First-principles data

Y6GeC2S3 (C2/m)
functional: r²SCAN
occupied C 2p band center relative to the Fermi level: -1.46 eV
number of electrons in occupied 3p states per S atom: 4.7
occupied S 3p band center relative to the Fermi level: -4.13 eV

KRhNpSe3 (P2_1/m, No. 11)
functional: r2SCAN+rVV10
occupied Np 5f band center relative to the Fermi level: -0.76 eV
number of electrons in occupied 4p states per Se atom: 4.5
occupied Se 4p band center relative to the Fermi level: -3.10 eV

CsTlPbBi2 (I-4m2, No. 119)
functional: r2SCAN+rVV10
occupied Pb 6s band center relative to the Fermi level: -8.43 eV
number of electrons in occupied 6p states per Pb atom: 2.1
occupied Pb 6p band center relative to the Fermi level: -2.72 eV
number of electrons in occupied 6s states per Bi atom: 1.8
occupied Bi 6s band center relative to the Fermi level: -10.86 eV
number of electrons in occupied 6p states per Bi atom: 3.4

BaSr2In2Sb4 (C2/m, No. 12)
functional: r2SCAN+rVV10
occupied Sb 5s band center relative to the Fermi level: -9.13 eV
number of electrons in occupied 5p states per Sb atom: 4.2
occupied Sb 5p band center relative to the Fermi level: -2.33 eV